First-principles data

According to DFT (PBEsol), Hg<sub>2</sub>Na<sub>3</sub>Pb<sub>2</sub>Tm in #123 (remark: 4f moments left out) has a magnetic moment of 0.00 μB/formula unit.
According to DFT (r2SCAN), Au<sub>3</sub>K<sub>2</sub>Te<sub>3</sub> in #43 has a magnetic moment of 0.00 μB/formula unit.